TeAsBr (P3m1), on the lattice of TeAsI by HSE06+D3 -> mean NN distance 2.817 Å, average nearest-neighbor distance at the 3-coordinate Br site 2.880 Å
Nd1 Tl1 Zn1 (P63/mmc, #194) by r2SCAN -> average partial charge on neodymium by Bader partitioning 1.43 e, average partial charge on zinc by Bader partitioning -0.27 e, average partial charge on thallium by Bader partitioning -1.16 e
As1 C3 Hf4 (P63/mmc, #194) by r2SCAN -> stiffness coefficient c11 391 GPa, stiffness coefficient c12 104 GPa, stiffness coefficient c13 125 GPa, stiffness coefficient c33 393 GPa, stiffness coefficient c44 172 GPa
Bi1 La1 O2 S1 (P21/m, #11) by r2SCAN -> magnitude of e²qQ/h at the Bi site 253 MHz, highest NQR transition frequency for Bi 39.6 MHz, sulfur electric field gradient (V_zz) -1.42 ×10²¹ V/m², η of the EFG at S 0.69, magnitude of e²qQ/h at the S site 2.38 MHz, highest NQR transition frequency for S 1.28 MHz
Cl4 Cs2 O2 Re1 (I4/mmm, #139) by HSE06 -> computed smallest direct gap 2.54 eV
PbY5Te4 (I4/m) by r2SCAN+rVV10 -> real part ε_1 of the complex permittivity for 633 nm light 6.0, ε_2 at 633 nm 7.9
Fe2 Pd1 (Immm, #71), (110) slab by r2SCAN -> WF 4.54 eV
Ca1 Ir1 Pd1 (Imma, #74) by r2SCAN -> compression modulus 140 GPa
Al6 As16 Be5 Si5 (P-4, #81), Si-site Ga (Ga_{Si}) by a hydrogen-like model (on r2SCAN's band mass) (remark: a hydrogen-like estimate) -> gallium acceptor ionization energy 0.08 eV, depth ΔE of the deepest defect level from the closer of E_c and E_v 0.08 eV
Cl1 Mn2 O4 P1 (Pna21, #33) by r2SCAN+U -> phosphorus electric field gradient (V_zz) 0.74 ×10²¹ V/m², η of the EFG at P 0.82, chlorine electric field gradient (V_zz) -7.34 ×10²¹ V/m², η of the EFG at Cl 0.38, magnitude of e²qQ/h at the Cl site 14.5 MHz, highest NQR transition frequency for Cl 7.42 MHz
Be(OH)2 (beryllium hydroxide) (P212121, #19), electrons in the conduction band by r2SCAN + spin-orbit coupling -> absolute Seebeck coefficient S(T = 300 K) at doping level N = 1e+18 cm⁻³ -413 μV K⁻¹, absolute Seebeck coefficient S(T = 300 K) at doping level N = 1e+19 cm⁻³ -221 μV K⁻¹, absolute Seebeck coefficient S(T = 300 K) at doping level N = 1e+20 cm⁻³ -73 μV K⁻¹
Pd21 Si6 Y2 (Fm-3m, #225) by r2SCAN -> bare plasma frequency ω_pl 2.78 eV, root-mean-square Fermi velocity 2.94 ×10⁵ m/s, product of resistivity and mean free path 21.8 ×10⁻¹⁶ Ω m²